compound, space group, functional, result
Sn4S3Se, Amm2, r2SCAN+rVV10, unit cell volume 393.8 Å³; number of formula units Z 2
Mg1 Se2 Te1 Zn2, Cm, PBEsol, unit cell volume (Z = 2) 306.1 Å³; volume per atom 25.51 Å³
Ac1 La1 N2, Cm, r2SCAN+rVV10, unit cell volume 158.7 Å³; number of formula units Z 2
Li3LaBi2, P-3m1, r2SCAN, unit cell volume 147.5 Å³; number of formula units Z 1
C4 Mo1 Si1 W2, P3m1, r2SCAN+rVV10, unit cell volume 96.44 Å³; number of formula units Z 1
MgCdRh8Zn4Ge2, I4/mmm, optPBE-vdW, unit cell volume 463.5 Å³; number of atoms in the cell 32; volume per atom 14.48 Å³
H1 In1 S1 Si1, P2_1/m, r2SCAN+rVV10, unit cell volume (Z = 2) 193.6 Å³; volume per atom 24.20 Å³
Ge5 P8 Si1, Pm, PBE, unit cell volume 325.8 Å³; number of atoms in the cell 14; volume per atom 23.27 Å³